Simulation summary

CaInSb [Cmcm]; r2SCAN+rVV10; unit-cell volume (Z = 4): 368.5 Å³